First-principles data

zinc-blende AlP in F$\bar{4}$3m, No. 216 (-1.5% isotropic strain within the (001) plane) was studied in SCAN, where its energy relative to the unstrained cell equals 4.159 meV/atom and its mean in-plane stress, positive in tension equals -2.206 GPa.
Within PBE+D3, BiInO3 in Pnma (+2% biaxial strain in the (001) plane) is found to have an energy relative to the unstrained cell of 7.076 meV/atom and a mean in-plane stress, positive in tension of 3.876 GPa.
Within PBE+D4, 2H-SiC in P6$_{3}$mc, No. 186 (+0.8% isotropic strain within the (11$\bar{2}$0) plane) is found to have an energy relative to the unstrained cell of 2.178 meV/atom and a mean in-plane stress, positive in tension of 4.342 GPa.
Within PBEsol, Si3GeO8 in R-3 (-1.5% biaxial strain in the (0001) plane) is found to have an energy relative to the unstrained cell of 6.673 meV/atom and a mean in-plane stress, positive in tension of -9.102 GPa.
Within PBE, ordered ZnS$_{0.5}$Te$_{0.5}$ in P3m1, No. 156 (under biaxial strain of -3% in the (0001) plane, other dimensions fixed) is found to have an energy relative to the unstrained cell of 20.16 meV/atom and a mean in-plane stress, positive in tension of -4.332 GPa.
Within GFN1-xTB (tight binding), InAlPAs in P3m1, No. 156 (+1.5% isotropic strain within the (0001) plane) is found to have an energy relative to the unstrained cell of 4.084 meV/atom and a mean in-plane stress, positive in tension of 1.837 GPa.
tetragonal PbTiO$_{3}$ (under biaxial strain of -3% in the (001) plane, other dimensions fixed) was studied in PBEsol, where its energy relative to the unstrained cell equals 27.59 meV/atom and its mean in-plane stress, positive in tension equals -12.41 GPa.
Within EAM (force field), PtAgCuAl in Pmmm, No. 47 (uniaxial strain ∥ [010]: +1%) (remark: doubtful: it relaxed to a cell whose proportions differ from the given one's by over 8%) is found to have an energy relative to the unstrained cell of 0.433 meV/atom and a uniaxial stress, positive in tension of 0.954 GPa.
CdHgZnTe$_{3}$ in Imm2, No. 44 (-1.5% isotropic strain within the (001) plane) was studied in PBEsol, where its energy relative to the unstrained cell equals 2.293 meV/atom and its mean in-plane stress, positive in tension equals -0.742 GPa.
AlBN$_{2}$ in P$\bar{4}$m2, No. 115 (shear strain of +3% between the [001] and [100] directions) was studied in PET-MAD-S 1.6+D3(BJ) (machine-learned potential), where its energy relative to the unstrained cell equals 5.142 meV/atom and its shear stress equals 6.871 GPa.
RuNbO$_{4}$ in Cmmm, No. 65 (shear strain of +2.25% between the [001] and [010] directions) was studied in SevenNet-l3i5 (machine-learned potential), where its energy relative to the unstrained cell equals 0.928 meV/atom and its shear stress equals 1.152 GPa.
Within PET-OMat-S (machine-learned potential), CsCl-type LiAg (-1% isotropic strain within the (110) plane) is found to have an energy relative to the unstrained cell of 0.779 meV/atom and a mean in-plane stress, positive in tension of -0.788 GPa.
Within PET-OMat-S (machine-learned potential), rock-salt HfN (uniaxial strain ∥ [110]: -0.8%) is found to have an energy relative to the unstrained cell of 0.668 meV/atom and a uniaxial stress, positive in tension of -2.370 GPa.
Within SevenNet-l3i5 (machine-learned potential), D022 TiAl$_{3}$ (under biaxial strain of +1.5% in the (001) plane, other dimensions fixed) is found to have an energy relative to the unstrained cell of 5.887 meV/atom and a mean in-plane stress, positive in tension of 3.831 GPa.
cubic SrF$_{2}$ in Fm$\bar{3}$m, No. 225 (+1.5% isotropic strain within the (110) plane) was studied in PBEsol, where its energy relative to the unstrained cell equals 2.227 meV/atom and its mean in-plane stress, positive in tension equals 1.790 GPa.
hcp Y (+1.5% isotropic strain within the (11$\bar{2}$0) plane) was studied in MEAM (force field), where its energy relative to the unstrained cell equals 3.802 meV/atom and its mean in-plane stress, positive in tension equals 1.212 GPa.
marcasite FeS$_{2}$ in Pnnm, No. 58 (-2% isotropic strain within the (001) plane) was studied in PET-OMAD-S (machine-learned potential), where its energy relative to the unstrained cell equals 12.16 meV/atom and its mean in-plane stress, positive in tension equals -7.661 GPa.
zinc-blende BP in F-43m (-1% uniaxial strain along [111]) was studied in PBEsol, where its energy relative to the unstrained cell equals 1.677 meV/atom and its uniaxial stress, positive in tension equals -4.199 GPa.
cubic ZnS (+1.6% isotropic strain within the (001) plane) was studied in PET-OMat-S (machine-learned potential), where its energy relative to the unstrained cell equals 2.815 meV/atom and its mean in-plane stress, positive in tension equals 1.411 GPa.
Within PET-OMat-S (machine-learned potential), LaIrSi3 in I4mm (+2% biaxial strain in the (001) plane, other dimensions held) is found to have an energy relative to the unstrained cell of 11.32 meV/atom and a mean in-plane stress, positive in tension of 4.693 GPa.
Within MEAM (force field), face-centered cubic Ti (-0.8% isotropic strain within the (111) plane) is found to have an energy relative to the unstrained cell of 1.539 meV/atom and a mean in-plane stress, positive in tension of -1.774 GPa.
zinc-blende GaSb in F-43m (+2.25% uniaxial strain along [111]) was studied in PET-MAD-S 1.6 (machine-learned potential), where its energy relative to the unstrained cell equals 3.971 meV/atom and its uniaxial stress, positive in tension equals 1.969 GPa.
Within PBEsol, NaAlSi in P4/nmm, No. 129 (+1% isotropic strain within the (001) plane) is found to have an energy relative to the unstrained cell of 1.327 meV/atom and a mean in-plane stress, positive in tension of 1.039 GPa.
ordered Sc$_{0.5}$In$_{0.5}$N in P3m1, No. 156 (+1.2% isotropic strain within the (0001) plane) was studied in PBE, where its energy relative to the unstrained cell equals 2.769 meV/atom and its mean in-plane stress, positive in tension equals 2.406 GPa.
Within PBE, zinc-blende InP in F-43m (+2.4% uniaxial strain along [111], other dimensions held) is found to have an energy relative to the unstrained cell of 5.268 meV/atom and a uniaxial stress, positive in tension of 2.632 GPa.
Al (+1% isotropic strain within the (110) plane) was studied in r2SCAN (remark: doubtful: the k-mesh, or the interpolation on it, may be too coarse), where its energy relative to the unstrained cell equals 1.776 meV/atom and its mean in-plane stress, positive in tension equals 1.966 GPa.
Within PBE, rock-salt MgS (uniaxial strain ∥ [110]: -1.5%) is found to have an energy relative to the unstrained cell of 1.677 meV/atom and a uniaxial stress, positive in tension of -2.010 GPa.
Within PBEsol, beta-cristobalite SiO$_{2}$ in I$\bar{4}$2d, No. 122 (under biaxial strain of +2.25% in the (001) plane, other dimensions fixed) is found to have an energy relative to the unstrained cell of 1.817 meV/atom and a mean in-plane stress, positive in tension of 0.977 GPa.
AlSb in F-43m (+3% uniaxial strain along [110], other dimensions held) was studied in rSCAN, where its energy relative to the unstrained cell equals 8.192 meV/atom and its uniaxial stress, positive in tension equals 2.909 GPa.
Within PBE+D3(BJ), Sr$_{2}$CuO$_{2}$I$_{2}$ in I4/mmm, No. 139 (uniaxial strain ∥ [110]: -1.6%) is found to have an energy relative to the unstrained cell of 2.076 meV/atom and a uniaxial stress, positive in tension of -1.787 GPa.
Within MS2, zinc-blende BeS in F-43m (+3% uniaxial strain along [111], other dimensions held) is found to have an energy relative to the unstrained cell of 8.267 meV/atom and a uniaxial stress, positive in tension of 6.174 GPa.
alpha-Sn in Fd-3m (-1.6% uniaxial strain along [110]) was studied in PET-OMAD-S (machine-learned potential), where its energy relative to the unstrained cell equals 1.522 meV/atom and its uniaxial stress, positive in tension equals -0.856 GPa.